CsAgYBr$_5$ (space group C2/c); r2SCAN+rVV10; average QTAIM charge of Cs 0.86 e; average QTAIM charge of Ag 0.51 e; average QTAIM charge of Y 2.09 e; average QTAIM charge of Br -0.69 e
BeHg$_3$Te$_4$ (space group P3m1); SevenNet-0 (machine-learned potential); C$_{44}$ 7.78 GPa; VRH Poisson's ratio 0.388; polycrystalline longitudinal sound velocity 2.689 km s⁻¹; aggregate shear-wave velocity V$_S$ 1.151 km s⁻¹; Debye temperature from elastic constants 121.1 K
ordered BiOI$_{0.5}$Cl$_{0.5}$ (space group P4mm); r2SCAN+rVV10; K$_0$ 44 GPa
CdI2-type nickel(IV) oxide; HISS+SOC; harmonic average of the effective mass of holes over crystal directions 1.994 m0
HfTa$_2$N (space group P4/nmm); r2SCAN; ρ × λ (worst axis) 15.4 ×10⁻¹⁶ Ω m²
AgInTe$_2$O$_8$ (space group C2/m), +3% biaxial strain in the (001) plane, other dimensions held; HSE06; calculated E$_g$^dir 2.130 eV; total energy per atom referenced to zero strain 9.951 meV per atom; mean biaxial stress (tension positive) 2.910 GPa
Y4As3Te (space group Pmmm), neutral Te vacancy, 32-atom cell, from the pure elements; LDA (remark: doubtful: it includes the strain energy of another functional's geometry); E$_{form}$ 3.98 eV
ThCr2Si2-type LaCo$_2$Si$_2$; r2SCAN; averaged La self-IFC 120 N/m; averaged Co self-IFC 170 N/m; averaged Si self-IFC 168 N/m
Pbcn CaB2O4(101) on Fddd BaAu2P4(001); r2SCAN+rVV10; closest atomic contact across the interface 1.76 Å
NpRu$_2$Si$_2$ (space group I4/mmm), 99Ru Mössbauer resonance; r2SCAN; isomer shift at Ru nuclei with respect to a metallic Ru absorber -0.26 mm/s; nuclear quadrupole coupling constant of ruthenium 0.31 mm/s; electric field gradient V$_{zz}$ at Ru 4.03 ×10²¹ V/m²; electric field gradient asymmetry η at the ruthenium nucleus 0.03
Sr$_2$InGaSe$_5$ (space group Cmc2$_1$); r2SCAN+rVV10; electron effective mass along [100] 0.18 m0; electron effective mass along c 0.62 m0; electron effective mass along the b axis 1.6 m0
1T-PdSe2 (space group P-3m1), +0.75% shear strain between [0001] and [1-100]; PET-OMat-S (machine-learned potential); total energy per atom referenced to zero strain -0.003 meV per atom; shear stress τ 0.007 GPa